First-principles data

compound & space group & case & method & charge-state transition level (+/0) referenced to the VBM [eV] & charge-state transition level (+/0) under the CBM [eV] \\
\hline
Se2SrTe & Pm & substitutional I impurity at the Se site, crystallographic site 2c, frac. coords. [-0.01, 0.25, 0.65] & r2SCAN+rVV10 with HSE06 band edges & 0.93 & 0.01 \\